Computed values

* Li4PdSbO6 [C2]: r2SCAN largest magnetic moment from the spin density integrated over an atomic sphere 0.55 μ_B
* trigonal Ta₂C (0001) on an orthorhombic BaSi₂O₅ (100) substrate: r2SCAN+rVV10 shortest distance across the interface 3.54 Å, interface dipole Δ 0.94 eV
* Mn₂Fe₃Ni₂ [I4mm]: MEAM (force field) G_VRH 52.97 GPa, aggregate Young's modulus Y (VRH) 143.5 GPa, elastic stiffness constant C11 268.1 GPa, elastic stiffness constant C12 87.08 GPa, elastic stiffness constant C13 139.1 GPa, elastic stiffness constant C33 210.3 GPa
* LaAgSnSe₃ [P2₁/m]: r2SCAN+rVV10 vibrational Helmholtz energy A_vib at 50 K 18 meV per atom, vibrational Helmholtz energy A_vib at 100 K 11 meV per atom, vibrational Helmholtz energy A_vib at 200 K -18 meV per atom, vibrational Helmholtz energy A_vib at 298 K -59 meV per atom, vibrational Helmholtz energy A_vib at 600 K -229 meV per atom, vibrational Helmholtz energy A_vib at 1000 K -514 meV per atom
* PbₓZn₁₋ₓTe (x = 0.933) [Fm3̄m], chemically disordered alloy: r2SCAN+rVV10 (remark: The cell didn't keep the structure that is given, since its atoms moved up to 1.3 Å from their sites, so its values are those of a distorted form) avg. interatomic distance for bonded Pb–Te pairs 3.25 Å, avg. interatomic distance for bonded Zn–Te pairs 3.36 Å
* YPd2B2C [I4/mmm]: r2SCAN 298 K rms displacement ⟨u_c²⟩^(1/2) of carbon atoms 0.094 Å, rms vibrational amplitude of carbon in a direction perpendicular to c at 298 K 0.090 Å
* Mo4Ru2NiAl9 [P4mm], on the lattice of Ti4Ru2NiAl9: HSE12s calculated band-gap energy 0.00 eV
* LaAgSb [I4₁md]: PBEsol ΔEf -0.74 eV per atom
* Rb2Sn2O3 [R-3m], +3.6% shear strain between [1-100] and [0001]: PBEsol (remark: doubtful) εs 10.8
* ScFePd₆ [P4/mmm]: r2SCAN bulk modulus B0 172 GPa
* FeAlO(PO₄) [P2₁/c], for T = 600 K: r2SCAN+U median mean free path (MFP) of heat-conducting phonons 27 nm, median heat-carrier speed 3.2 km s⁻¹, median phonon lifetime (heat-carrying modes) 6.6 ps
* C₃H₂₀N₄S₁₀ [Fmm2], at a pressure of 0.5 GPa: r2SCAN+rVV10 calculated band-gap energy 1.74 eV
* (110) pyrite-type GeN₂ surface, 5.0 Å thick layer: WC (remark: doubtful: it includes the strain energy of another functional's geometry) surface energy σ 2.53 J m⁻²
* Zr₂Ti₃Co₄ [P2₁/c]: r2SCAN first-neighbor distance r(Ti–Co) 2.23 Å, first-neighbor distance r(Zr–Co) 2.52 Å
* La₇YCo₃ [P3m1]: r2SCAN magnetic moment per atom 0.04 Bohr magnetons per atom
* (101) RbAu₂Bi₄ surface [P4₂/mnm]: r2SCAN+rVV10 surface energy σ 0.49 J m⁻²
* Sc₂NiIrAl₄ [Amm2]: r2SCAN stiffness matrix element C11 169 GPa, stiffness matrix element C12 107 GPa, stiffness matrix element C13 77.0 GPa, stiffness matrix element C22 200 GPa, stiffness matrix element C23 76.2 GPa, stiffness matrix element C33 189 GPa
* La₂Ag₂O₂TeSe [P4mm]: HSE06 + spin-orbit coupling intrinsic conductivity per unit relaxation time (σ/τ) at T = 900 K 3.8e-05 ×10¹⁸ per Ω m s
* NaLaSe₂ [R3̄m]: r2SCAN+rVV10 ΔEf -2.01 eV per atom
* Pd₆Au₅In [Cmmm]: r2SCAN intensity reflection coefficient at 450 nm 54 %, intensity reflection coefficient at 550 nm 60 %, intensity reflection coefficient at 633 nm 62 %, intensity reflection coefficient at 650 nm 63 %
* Ti6LiZn2Sn3 [C2/m]: r2SCAN longitudinal wave velocity of the polycrystalline aggregate 5.461 km s⁻¹, transverse acoustic velocity vT in polycrystalline form 3.099 km s⁻¹, ΘD (elastic) 397.7 K
* monolayer GeS on Ti2CCl2: r2SCAN+rVV10 unrelaxed separation energy per unit area 0.276 J m⁻², height of the monolayer above the substrate surface 3.20 Å, WF of the contact 4.63 eV, ΔE_vac on adding the sheet 0.105 eV
* LaSn [Cmcm]: r2SCAN plasma energy 2.88 eV, Fermi-surface rms average of vF 3.76 ×10⁵ m/s, product of electrical resistivity ρ and carrier mean free path λ 23.6 ×10⁻¹⁶ Ω m², lowest plasma frequency ωp 1.49 eV, maximum Drude plasma frequency 4.12 eV, figure of merit ρλ along the optimal transport axis 11.2 ×10⁻¹⁶ Ω m²
* AlGa₃O₆ [R3], under biaxial strain of +1% in the (0001) plane: PBEsol average volume per atom 9.6 Å³/atom
* C13H7CdNO5 [P-1]: HSE06 calculated band-gap energy 3.97 eV
* EuYAuTe3 [Cmcm]: r2SCAN+rVV10 ΔEf -1.36 eV per atom
* CaSb₃F₁₅ [P2₁2₁2₁]: r2SCAN shifted to the HSE06 gap refractive index na at 589 nm 1.47, index of refraction for b-polarized light (589 nm) 1.47, real part of the refractive index for E ∥ c at 589 nm 1.46
* ScNbO4 [Pnc2], at 600 K: r2SCAN phononic part of the thermal conductivity 4.0 W/(m K), κL (isotopically pure) 4.0 W/(m K), lattice thermal conductivity at a crystallite size of 100 nm 3.3 W/(m K), phononic thermal diffusivity 1.2 mm²/s, CV 3.27 MJ/(m³ K), anharmonic phonon line width in % of frequency (heat-capacity-weighted average) 4.2
* Cd₂AsBr [I4̄2d]: r2SCAN+rVV10 average volume per atom 30.6 Å³/atom
* Hg₂Zn₃S₅ [R3m], -1% strain applied along the [112̄0] axis: HSE06 ⟨ε⊥⟩ 0.308 %
* K₂ScSbTe₄ [P2/m]: r2SCAN+rVV10 E_hull 1 meV per atom, energy of cohesion 3.41 eV per atom, density ρ 4.67 g/cc, ΔEf with SOC -1.039 eV per atom
* Pt₃Cu [R3̄m]: r2SCAN average Pt Bader charge -0.12 e, average Cu Bader charge 0.37 e